Calculated properties

According to DFT-r2SCAN, shandite-type Ni3Sn2S2 [R-3m] has an electron–phonon coupling constant λ of 0.38, a partial λ of the lowest three phonon branches relative to λ$_{tot}$ of 21 %, a superconducting critical temperature T$_{c}$ of 0.17 K, a T$_{c}$^aniso of 0.19 K, a superconducting transition temperature from the McMillan formula of 0.19 K and a Tc (Allen-Dynes) of 0.19 K.
According to DFT-PBEsol, Ti$_{2}$SiWC$_{4}$ [P3m1, trigonal] has a lowest zone-center optical phonon frequency (negative if imaginary) of 65.68 cm⁻¹.
According to DFT-r2SCAN, Co$_{4}$Sn$_{5}$ [Fmmm, orthorhombic] has a volume per atom of 17 Å^3/atom.
At the DFT-r2SCAN level, Ba$_{3}$Ir$_{2}$O$_{9}$ [R-3c, rhombohedral] shows a mean on-site force constant Φ$_{ii}$ of Ba of 78 N/m, a mean on-site force constant Φ$_{ii}$ of Ir of 756 N/m and a mean on-site force constant Φ$_{ii}$ of O of 191 N/m.
At the r2SCAN+U level, Ca3Ge3Mo2O12 [Ia-3d] shows an energy above the convex hull of 0.0 meV atom⁻¹ and a crystal density of 4.86 g/cm^3.
According to DFT-r2SCAN, CaAl5 [P6/mmm] has a bulk elastic modulus of 67 GPa.
At the DFT-HSE06 level, La$_{2}$Te$_{2}$O$_{7}$ [Fd-3m, cubic] shows a theoretical energy band gap of 2.4 eV.
According to r2SCAN+rVV10, La$_{3}$AlSe$_{6}$ [Cmc2$_{1}$, orthorhombic] has a d$_{NN}$(Al–Se) of 2.39 Å and a d$_{NN}$(La–Se) of 2.91 Å.
At the DFT-r2SCAN level, CaTeF$_{6}$ [Fm-3m, cubic] shows an energy above the convex hull of 105 meV atom⁻¹, an E$_{coh}$ per atom of 4.08 eV/atom, a crystal density of 2.88 g/cm^3 and a DFT+SOC formation energy of -2.870 eV/atom.
According to DFT-r2SCAN, chalcopyrite-type ZnSiP$_{2}$ (temperature: 300) has a c-axis lattice thermal conductivity at room temperature from the Boltzmann transport equation with r2SCAN of 27.91 W/(m·K).
According to PET-MAD-S 1.6 (machine-learned potential), neutral Mg on the Ca site (Mg$_{Ca}$) in CaMg$_{2}$AsSb [P3m1, trigonal] (vs. pure elements, 45 atoms/cell) has an E$_{f}$ of 2.1 eV.
According to DFT-r2SCAN, LaRh2GeN [Cmcm] has an ω$_{p}$ of 3.07 eV, an rms band velocity at the Fermi level of 2.94 ×10⁵ m/s, a product of electrical resistivity ρ and carrier mean free path λ of 16.9 ×10⁻¹⁶ Ω m², a smallest principal plasma frequency of 2.81 eV, a largest principal value of ω$_{p}$ of 3.28 eV and an electrical resistivity times electron mean free path (ρ·λ) for transport along the best axis of 14.6 ×10⁻¹⁶ Ω m².
According to r2SCAN and HSE06, LiSr$_{2}$Fe$_{2}$N$_{3}$ [C2/c, monoclinic] has a frequency of the strongest IR mode of 607 cm⁻¹, an integrated intensity of the strongest infrared absorption band of 1367 km/mol, a total infrared absorption intensity of 4633 km/mol and a highest polar LO phonon frequency of 691 cm⁻¹.
According to DFT-r2SCAN, IrNiCuAl$_{2}$Ga [I4mm, tetragonal] has an E$_{f}$ of -0.5 eV/atom.
According to r2SCAN+rVV10, the Fm-3m CaO(100)/I4/mmm Na$_{2}$HgO$_{2}$(001) interface, coincidence cell 2 has a W$_{sep}$ of 0.340 J/m², a minimum distance across the interface d$_{min}$ of 2.71 Å and an interface dipole potential of 0.642 eV.
At the DFT-PBEsol level, LuNiP2 [P4/nmm] (remark: without LO-TO splitting) shows a highest Γ-point phonon frequency of 352 cm⁻¹.
According to DFT-r2SCAN, La$_{2}$Pt$_{4}$In$_{3}$ [Cmce, orthorhombic] has an electric field gradient V$_{zz}$ at La of 7.47 ×10²¹ V/m², an unsigned quadrupole coupling constant (QCC) of La of 37.2 MHz and a highest ν$_{NQR}$(La) of 7.82 MHz.
At the DFT-r2SCAN level, Mg8Pd2Zn [Cm] shows an ε$_{2}$^inter(3 eV) of 6.2 and an ε$_{2}$^inter(5 eV) of 2.2.
At the DFT-r2SCAN level, Pr$_{3}$Rh$_{2}$Ge$_{3}$ [Cmcm, orthorhombic] (non-spin-polarized) shows a volume per atom of 22 Å^3/atom.
According to DFT-r2SCAN, Y5GaAl2 [I4/mcm] has an E$_{f}$ of -0.4 eV/atom.
At the DFT-r2SCAN level, Pd$_{8}$In$_{2}$Se [Immm, orthorhombic] shows an unscreened intraband plasma energy of 4.02 eV, a minimum unscreened plasma energy over polarizations of 3.34 eV, a −ε$_{1}$/ε$_{2}$ at 633 nm of 0.34, a percentage of solar radiation absorbed by an opaque slab of 39 %, a luminous transmittance of a 10 nm thick film of 26 % and a width of the hyperbolic frequency range of 0.00 eV.
According to r2SCAN+rVV10, I4/mcm Ta2B(001) on Fm-3m Au(100) has a W$_{sep}$ of 4.38 J/m², a minimum distance across the interface d$_{min}$ of 2.74 Å and a work function difference (film minus the substrate) of -0.157 eV.
At the HSE06+D3 level, C$_{6}$H$_{2}$B$_{2}$Cl$_{2}$S$_{4}$ [P-1, triclinic] (2 GPa) shows a cell length a of 4.916 Å, a cell parameter along the b axis of 6.520 Å, a lattice constant c of 8.767 Å, a crystal density of 1.985 g/cm^3, a mean nearest-neighbour distance of 1.485 Å and a ⟨d⟩ from the S site to its 2 NNs of 1.755 Å.
At the BEEF-vdW level, Pt$_{2}$GeSi$_{2}$ [P6$_{3}$/mmc, hexagonal] shows an E$_{f}$ of -0.4 eV/atom.